When TaPdGe [P-6m2] is calculated with PET-OMat-S (machine-learned potential), the Hill-averaged shear modulus G_H is 62.09 GPa, the E_Hill is 167.2 GPa, the elastic stiffness c11 is 276.3 GPa, the elastic stiffness c12 is 182.0 GPa, the elastic stiffness c13 is 115.7 GPa and the elastic stiffness c33 is 263.1 GPa. When CaAl2C2 [P-3m1] is calculated with PBEsol, the formation energy per atom is -0.25 eV atom⁻¹. When ScSiCN(10-10) [P63mc] is calculated with r2SCAN, the surface energy is 1.80 J m⁻². We ran r2SCAN on TiV3Ge2C2 [P3m1] and found that its net magnetization is 0.00 μ_B/atom. We ran PBEsol on a neutral magnesium vacancy (V(Mg)) (12-fold site) in Ba2Mg17 [R-3m] (38-site supercell, μ_Ba at the Ba-rich limit) and found that its formation enthalpy is 0.97 eV. We ran r2SCAN on Hf2ZrAl [P4/mmm] and found that its 450 nm reflectance is 58 %, its 550 nm reflectance is 60 %, its 633 nm reflectance is 58 % and its 650 nm reflectance is 57 %. We ran r2SCAN on C36 HfZn2 and found that its Bader partial charge averaged over Hf sites is 1.07 e and its Bader partial charge averaged over Zn sites is -0.54 e. When inverse Heusler Mn2NiAl is calculated with r2SCAN, the magnetisation μ_0M is 0.14 T and the Fermi-level spin polarization is -10 %. We ran r²SCAN+rVV10 on In2SnS5 [P1] and found that its energy above the convex hull is 169 meV per atom, its cohesive energy (E_coh) is 3.53 eV atom⁻¹, its theoretical density is 3.71 g cm⁻³ and its formation energy with SOC is -0.508 eV atom⁻¹. When MgRhAsO6 [P-31c] is calculated with r2SCAN, the principal EFG component V_zz at the As site is 2.48 ×10²¹ V/m², the asymmetry parameter of the electric field gradient at As is 0.00, the magnitude of e²qQ/h at the As site is 18.6 MHz, the highest zero-field quadrupole resonance frequency of the As nuclei is 9.31 MHz, the principal EFG component V_zz at the O site is -8.00 ×10²¹ V/m² and the asymmetry parameter of the electric field gradient at O is 0.72. When CsAcSeS [R3m] is calculated with r²SCAN+rVV10, the CBM effective mass is 0.59 m0. We ran r²SCAN+U on Ni2CrTi3(PO4)6 [R3] and found that its m*_h,∥c is 38 m0. When Na2Sr2Ag15 [R-3m] is calculated with PBEsol, the theoretical VBM–CBM gap is 0.00 eV. We ran r²SCAN with HSE06 band edges on a magnesium-on-yttrium substitution (Mg(Y)) in gamma-Y2Si2O7 [P21/c] (remark: further charges may be stable) and found that its no. of unpaired e⁻ (charge 0) is 1 and its no. of unpaired e⁻ (charge -1) is 0.00. When InGa6As5Sb2 [Imm2] (pressure: 3 GPa) is calculated with HSE06, the theoretical min. direct gap is 0.823 eV. We ran r²SCAN+rVV10 on Sn4Te3Se [Cmmm] and found that its DOS-weighted average of E − E_F over occupied Te 5p states is -3.40 eV, its Se 4p PDOS per atom integrated over occupied states is 4.5 and its DOS-weighted average of E − E_F over occupied Se 4p states is -3.53 eV. We ran HSE06 on ZnWO4 [P2/c] and found that its high-frequency dielectric constant is 4.53, its refractive index (RI) is 2.13, its Δn is 0.140, its R (below E_g) is 0.130 and its α_el is 8.48 Å³ per formula unit. As measured, ZnWO4 (P2/c) has a refractive index of 2.2. When Rb3(SeO4)2 [C2] is calculated with r²SCAN shifted to the HSE06 gap, the theoretical E_onset − E_g is 0.02 eV, the direct absorption onset at α = 10 μm⁻¹ is 2.13 eV, the optical absorption coefficient for vertical transitions at a wavelength of 589 nm is 0.00 per μm and the ideal solar conversion efficiency of a 0.5 micron thick PV cell without phonon-assisted absorption is 17.4 %. When free carriers (electrons) in KI [Fm-3m] is calculated with r²SCAN with spin–orbit coupling, the S at carrier concentration 1e+18 cm⁻³ and T = 600 K is -444 μV/K, the S at carrier concentration 1e+19 cm⁻³ and T = 600 K is -250 μV/K and the S at carrier concentration 1e+20 cm⁻³ and T = 600 K is -92 μV/K. When Zr4MnRu3 [P4/mmm] is calculated with r2SCAN, the Mn atomic magnetic moment μ(Mn) is 3.36 Bohr magnetons. When Ta3MnB7 [Cmcm] is calculated with r2SCAN, the unscreened plasma frequency is 3.69 eV, the Fermi velocity v_F (rms) is 3.99 ×10⁵ m/s, the electrical resistivity times electron MFP is 15.8 ×10⁻¹⁶ Ω m², the plasma frequency along the direction where it is lowest is 3.49 eV, the plasma frequency along the direction where it is highest is 3.91 eV and the ρ_0λ along the best axis is 14.9 ×10⁻¹⁶ Ω m². When Mg6Ir11B6 [Pmmm] is calculated with r2SCAN, the Bader partial charge averaged over Mg sites is 1.63 e, the Bader partial charge averaged over Ir sites is -0.96 e and the Bader partial charge averaged over B sites is 0.12 e. When NaEuMo2O8 [I-4] is calculated with r2SCAN, the principal EFG component V_zz at the Na site is -0.35 ×10²¹ V/m², the asymmetry parameter of the electric field gradient at Na is 0.00, the magnitude of e²qQ/h at the Na site is 0.890 MHz and the highest zero-field quadrupole resonance frequency of the Na nuclei is 0.445 MHz. When SrBi6V4O20 [P-1] is calculated with r2SCAN, the C45 is 7.9 GPa, the C46 is 3.5 GPa and the C56 is 6.8 GPa.